Computed values

monoclinic AgZnGaSe₃ (Cm) was studied in r2SCAN+rVV10, where its m*_DOS (electrons) equals 0.11 m₀, its N_C (300 K) equals 8.8e+17 per cm³, its CB1–CB2 separation equals 1.85 eV, its hole effective mass m_p* equals 0.75 m₀, its density of states effective mass of holes equals 1.9 m₀ and its effective density of states in the valence band at 300 K equals 6.4e+19 per cm³.
Within r2SCAN+U, MgMn2V4O12 (C2) is found to have a m*_DOS (electrons) of 9.5 m₀, a N_C (300 K) of 7.3e+20 per cm³, a CB1–CB2 separation within the CBM spin channel of 0.06 eV, a hole effective mass m_p* of 5.4 m₀, a density of states effective mass of holes of 5.2 m₀ and an effective density of states in the valence band at 300 K of 2.9e+20 per cm³.
orthorhombic Li₃AlGeO₅ (Pna2₁) was studied in r2SCAN meta-GGA, where its m*_DOS (electrons) equals 0.51 m₀, its N_C (300 K) equals 9.2e+18 per cm³, its CB1–CB2 separation equals 0.47 eV, its hole effective mass m_p* equals 13 m₀, its density of states effective mass of holes equals 17 m₀ and its effective density of states in the valence band at 300 K equals 1.7e+21 per cm³.
Within r2SCAN meta-GGA, trigonal Ca₂H₃Br (P3̄m1) is found to have a m*_DOS (electrons) of 2.4 m₀, a N_C (300 K) of 9.6e+19 per cm³, a CB1–CB2 separation of 0.47 eV, a hole effective mass m_p* of 0.29 m₀, a density of states effective mass of holes of 0.41 m₀ and an effective density of states in the valence band at 300 K of 6.6e+18 per cm³.